DFT results

formula & symmetry & theory & result \\
\hline
Sc2TeS & R-3m & DFT (r2SCAN) & unit cell volume (hexagonal axes) 256.6 Å³; number of formula units Z 3; volume per atom 21.38 Å³ \\
monoclinic Y₂Ir₂Si₂C & C2/m, monoclinic & DFT (r2SCAN) & unit cell volume 233.9 Å³; number of formula units Z 2 \\
BaSrYNbO6 & P42/n & DFT (r2SCAN) & unit cell volume 584.8 Å³; number of atoms in the cell 40 \\
tetragonal Y₃Sc₂Ga₂N₇ & I4/mmm, tetragonal & PET-OMat-S+D3(BJ) (machine-learned potential) & volume of the conventional unit cell (Z = 2) 347.6 Å³; volume per atom 12.41 Å³ \\
orthorhombic Li₂CrO₄ & Cmcm, orthorhombic & DFT-PBEsol & volume of the conventional unit cell (28 atoms) 298.0 Å³ \\
triclinic Ca₃CdC₄O₁₂ & P-1, triclinic & DFT (r2SCAN) & unit cell volume 246.9 Å³; number of formula units Z 1 \\
rhombohedral YInGa₂O₆ & R3, rhombohedral & WC & volume of the unit cell (hexagonal axes, Z = 3) 349.0 Å³ \\
orthorhombic AlMo₅ & Cmmm, orthorhombic & EAM (force field) & unit cell volume 190.9 Å³; number of formula units Z 2 \\
Sr2TlInBr6 & R3 & vdW-DF-cx & unit cell volume (hexagonal axes) 1135 Å³; number of atoms in the cell 30 \\
monoclinic V₄Ga₂BC & Pm, monoclinic & DFT (r2SCAN) & unit-cell volume 96.41 Å³; number of formula units Z 1 \\
tetragonal LaCo₂Ge₂ & I4/mmm, tetragonal & DFT (r2SCAN) & volume of the unit cell 173.4 Å³; number of atoms in the cell 10 \\
tetragonal RaCaTi₂O₆ & P4/mmm, tetragonal & hybrid DFT (HSE06) & unit cell volume (Z = 1) 122.1 Å³ \\
NaCuCr2S4 & Ima2 & DFT (r2SCAN) & conventional cell volume 542.1 Å³; number of atoms in the cell 32; volume per atom 16.94 Å³ \\
monoclinic SnF₂ & - & r²SCAN+rVV10 & unit cell volume (48 atoms) 800.6 Å³; volume per atom 16.68 Å³ \\
RbMn2Cl6 & P4/mmm & r²SCAN+U+rVV10 & conventional cell volume 234.0 Å³; number of atoms in the cell 9 \\
hexagonal Ni₂Pd & P-6m2, hexagonal & SevenNet-l3i5 (machine-learned potential) & unit cell volume 75.28 Å³; number of atoms in the cell 6 \\
monoclinic CdHg₃Ge₂Si₂P₈ & C2, monoclinic & PET-OMAD-S (machine-learned potential) & conventional cell volume 696.6 Å³; number of formula units Z 2 \\
tetragonal ZnGa₃ & P4/mmm, tetragonal & DFT (r2SCAN) & volume of the unit cell 67.48 Å³; number of formula units Z 1; volume per atom 16.87 Å³ \\
InGa2P2As & I-4m2 & DFT (LDA) & volume of the unit cell 267.2 Å³; number of formula units Z 2 \\
orthorhombic Ba₂Sn & Pnma, orthorhombic & DFT-PBE & volume of the conventional unit cell (12 atoms) 538.0 Å³ \\
tetragonal NiRh₄CuGa₂ & P4/mmm, tetragonal & DFT (r2SCAN) & conventional cell volume 104.2 Å³; number of formula units Z 1 \\
Zn4Se2STe & Pmm2 & DFT (r2SCAN) & volume of the unit cell (8 atoms) 185.8 Å³ \\
KMgAlBr6 & P-31c & r²SCAN+rVV10 & volume of the unit cell 548.3 Å³; number of formula units Z 2 \\
monoclinic GaB₅Sb₂As₄ & Cm, monoclinic & DFT-PBE & cell volume (Z = 2) 403.6 Å³ \\